Computed values

Ni5AlSb (P4/mmm, no. 123); HSE06; calculated bandgap: 0.00 eV
La4CrOSe6 (Pmn21); r2SCAN; number of 5d electrons per lanthanum atom in filled states: 1.4; VBM-referenced center of mass of the occupied La 5d partial DOS: -3.51 eV; number of 4f electrons per lanthanum atom in filled states: 0.2; VBM-referenced center of mass of the occupied La 4f partial DOS: -2.66 eV; number of 3d electrons per chromium atom in filled states: 4.7; VBM-referenced center of mass of the occupied Cr 3d partial DOS: -2.09 eV
Ti3Mn2 (I4/mmm, no. 139), double counting: fixed, bands: r2scan, kelvin: 600; r2SCAN+DMFT at 600 K with a fixed double counting, paramagnetic; DMFT-calculated electronic gap of the paramagnet: 0.0 eV; mass enhancement m*/m from DFT+DMFT: 1.21; DMFT Sommerfeld coefficient Cel/T per formula unit: 15.0 mJ/(mol K²); largest PM-state long-lived site magnetic moment along one axis calculated with DMFT: 0.20 μB; largest instantaneous local magnetic moment along one axis from DMFT: 1.75 μB
LaSn4 (Imma, no. 74); r2SCAN; orbital-resolved DOS at EF for La 5d (eV⁻¹ per La atom): 0.41; orbital-resolved DOS at EF for La 4f (eV⁻¹ per La atom): 0.14; orbital-resolved DOS at EF for Sn 5s (eV⁻¹ per Sn atom): 0.051; orbital-resolved DOS at EF for Sn 5p (eV⁻¹ per Sn atom): 0.31
Sc6AsSe2S3 (C2/m, no. 12); r2SCAN; N(EF): 0.44 per eV per atom
Zr5Bi (P-62m, no. 189); r2SCAN; color coordinate L*: 81; CIE a*: 2; b* (CIELAB color): 1; C*: 2
ScVSbO6 (C2/c, no. 15), calculated at 300 K; r2SCAN+U; cubic anharmonic force as a percentage of the harmonic force at classical thermal displacements: 14; percent 4-phonon contribution to τ⁻¹ of heat-carrying phonons: 3; coherences' conductivity κC as a percentage of total lattice thermal conductivity: 7
LaAg4 (I4/mmm, no. 139); r2SCAN; color coordinate L*: 84; CIE a*: -1; b* (CIELAB color): 18; C*: 18